GaTlNi2O5 in Cmcm, no. 63 was studied in PBE+U, where its unit cell volume (Z = 4) equals 452.9 Å³.
Within BLYP, cubic ZrCaO3 is found to have a unit cell volume of 72.40 Å³ and a number of formula units Z of 1.